First-principles data

Calculations on Lu2ZnZrO6 (space group Cmc2_1, No. 36) with PBEsol, quasi-harmonic to first order, at constant pressure, with the electrons' part, if any yield a molar heat capacity Cp at 300 K using the PBEsol functional of 201 J/(mol K).
Calculations on Zr5Ge3B (space group P63/mcm) with PBEsol, quasi-harmonic to first order, at constant pressure, with the electrons' part, if any yield a molar heat capacity Cp at 300 K using the PBEsol functional of 209.7 J/(mol K).
Calculations on La3S4 (space group I-43d, No. 220) with PBEsol, quasi-harmonic to first order, at constant pressure, with the electrons' part, if any yield a molar heat capacity Cp at 300 K using the PBEsol functional of 172.2 J/(mol K).
Calculations on YCu4Al8 (space group I4/mmm, No. 139) with PBEsol, quasi-harmonic to first order, at constant pressure, with the electrons' part, if any yield a molar heat capacity Cp at 300 K using the PBEsol functional of 304 J/(mol K).
With PBEsol, quasi-harmonic to first order, at constant pressure, with the electrons' part, if any, we obtain for TbTl (space group Cmcm, No. 63) a molar heat capacity Cp at 300 K using the PBEsol functional of 51.4 J/(mol K).
With PBEsol, quasi-harmonic to first order, at constant pressure, with the electrons' part, if any, we obtain for Hf3Zr3IrAl2 (space group P-62m, No. 189) a molar heat capacity Cp at 300 K using the PBEsol functional of 222.3 J/(mol K).
Calculations on HfTiPt6 (space group P4/mmm, No. 123) with PBEsol, quasi-harmonic to first order, at constant pressure, with the electrons' part, if any yield a molar heat capacity Cp at 300 K using the PBEsol functional of 196.8 J/(mol K).
Calculations on LaRh5Pd2Ga9 (space group I4mm, No. 107) with PBEsol, quasi-harmonic to first order, at constant pressure, with the electrons' part, if any yield a molar heat capacity Cp at 300 K using the PBEsol functional of 418 J/(mol K).